When AlIMoO7 (P3) is calculated with r2SCAN+D4, the theoretical density is 3.93 g cm⁻³ and the decomposition energy (negative if stable) is 54 meV per atom.
When Ba2ScSbO6 (Fm-3m) is calculated with DFT-PBE, the theoretical density is 6.26 g cm⁻³, the decomposition energy (negative if stable) is -101 meV per atom and the atomization energy per atom is 5.58 eV/atom. Experimentally, Ba2ScSbO6 (tetragonal) has a density of 6.54 g/cm³.
When LaIr2Ge2 (I4/mmm) is calculated with DFT-r2SCAN, the theoretical density is 11.80 g cm⁻³, the decomposition energy (negative if stable) is 11 meV per atom and the D(E_F) is 0.32 per eV per atom.
We ran r2SCAN+rVV10 on Cl3H4NNb (P21/m) and found that its theoretical density is 2.83 g cm⁻³, its decomposition energy (negative if stable) is 88 meV per atom and its atomization energy per atom is 3.67 eV/atom.
We ran DFT-PBEsol on Al2SiTi (I4/mmm) and found that its theoretical density is 3.67 g cm⁻³ and its D(E_F) is 0.52 per eV per atom.
When C2NaO6Sc (R-3) is calculated with DFT-r2SCAN, the theoretical density is 2.83 g cm⁻³, the decomposition energy (negative if stable) is -100 meV per atom and the atomization energy per atom is 5.98 eV/atom.
We ran r2SCAN+rVV10 on MgS4SnTl2 (I-42m) and found that its theoretical density is 5.66 g cm⁻³ and its atomization energy per atom is 3.57 eV/atom.
We ran DFT-r2SCAN on AsCoLaO (P4/nmm) and found that its theoretical density is 6.94 g cm⁻³, its decomposition energy (negative if stable) is -48 meV per atom, its atomization energy per atom is 5.57 eV/atom and its D(E_F) is 0.25 per eV per atom.
When CrSe3V2 (P63/mcm) is calculated with DFT-r2SCAN, the theoretical density is 5.84 g cm⁻³, the atomization energy per atom is 4.32 eV/atom and the D(E_F) is 0.20 per eV per atom.
We ran r2SCAN+rVV10 on potassium diiodoargentate (Cmc21) and found that its theoretical density is 4.51 g cm⁻³, its decomposition energy (negative if stable) is 16 meV per atom and its atomization energy per atom is 2.72 eV/atom.
We ran DFT-r2SCAN on GeNiSe (Pmn21) and found that its theoretical density is 6.97 g cm⁻³, its atomization energy per atom is 4.00 eV/atom and its D(E_F) is 0.252 per eV per atom.
When CsCa(OH)3 (R3) is calculated with r2SCAN+rVV10, the theoretical density is 3.54 g cm⁻³ and the atomization energy per atom is 4.14 eV/atom.
When CaI3Tl (Pnma) is calculated with r2SCAN+rVV10, the theoretical density is 5.25 g cm⁻³, the decomposition energy (negative if stable) is 15 meV per atom and the atomization energy per atom is 3.18 eV/atom.
When PdSrZn (Pnma) is calculated with DFT-r2SCAN, the theoretical density is 6.46 g cm⁻³, the atomization energy per atom is 3.02 eV/atom and the D(E_F) is 0.37 per eV per atom.
We ran r2SCAN+rVV10 on NaAgS (Fddd) and found that its theoretical density is 3.98 g cm⁻³, its decomposition energy (negative if stable) is 11 meV per atom and its atomization energy per atom is 3.18 eV/atom.
We ran optB86b-vdW on CHAsO (P3m1) and found that its theoretical density is 4.14 g cm⁻³ and its decomposition energy (negative if stable) is 561 meV per atom.